Calculated properties

With HSE, we obtain for Ba2SiS4 in Pnma, no. 62 an electronic contribution to the dielectric constant of 4.64, an index of refraction of 2.15, a birefringence Δn of 0.054, a below-gap reflectance of 0.134 and an electronic dipole polarizability of 23.7 Å³ per formula unit.

Calculations on M-type HoTaO4 with HSE yield an electronic contribution to the dielectric constant of 4.11, an index of refraction of 2.03, a birefringence Δn of 0.111, a below-gap reflectance of 0.115 and an electronic dipole polarizability of 8.81 Å³ per formula unit.

Calculations on LiTbMgWN4 in Pc, no. 7 with r²SCAN yield an electronic contribution to the dielectric constant of 5.10, a wavenumber of the lowest optical phonon at the Γ point of 82 1/cm, a highest zone-centre vibrational frequency including the LO shift of 908 1/cm and a mean infrared-active phonon frequency of 242 1/cm.

With HSE, we obtain for Al2GeS4 in Cccm, no. 66 an electronic contribution to the dielectric constant of 7.24, an index of refraction of 2.69, a birefringence Δn of 0.226, a below-gap reflectance of 0.210 and an electronic dipole polarizability of 23.6 Å³ per formula unit.